Simulation summary

Compound; Space group; Case; Method; Result
TiWCu; P4/nmm; -; DFT (LDA); "shear modulus μ 95 GPa; E 248 GPa"
Ca₂MgCu₃Sn₄; P4̄m2; -; DFT (r2SCAN); "mean Bader basin volume V_Bader of Ca 15.2 Å3; mean Bader basin volume V_Bader of Mg 6.8 Å3; mean Bader basin volume V_Bader of Cu 19.6 Å3; mean Bader basin volume V_Bader of Sn 31.1 Å3"
CrN; P-6m2; neutral Cr vacancy, Cr-rich; DFT (r2SCAN); "unrelaxed formation energy E_f 2.35 eV; change in net magnetisation 3.4 μB"
ScHfCo₄; F4̄3m; -; DFT (r2SCAN); "maximum local magnetic moment 1.41 μB; spontaneous magnetization 0.59 T; abs((N_↑ − N_↓)/(N_↑ + N_↓)) at EF 34 %; lowest energy among non-FM spin configurations, referenced to FM 55 meV per magnetic atom"
Sc3Al5O12; Ia-3d; -; r2SCAN, without spin-orbit coupling, over all directions; electron effective mass 1.87 m_0
ordered Ba₀.₅Sr₀.₅Sn₂O₃; Amm2; -; hybrid DFT (HSE06); "a 7.972 Å; cell length b 6.168 Å; c-axis lattice parameter 9.687 Å; mass per unit volume 5.549 g/cc; nearest-neighbor distance averaged over all atoms 2.161 Å"
Ba₈Pt₃Ag; R3̄m; -; r2SCAN+rVV10; "elastic constant C11 31.7 GPa; elastic constant C12 12.4 GPa; elastic constant C13 9.5 GPa; elastic constant C33 14.4 GPa; elastic constant C44 4.6 GPa; elastic constant C14 1.4 GPa"
CdHg2S2Se; Cmc21; -; SOGGA11; calculated bandgap energy 0.77 eV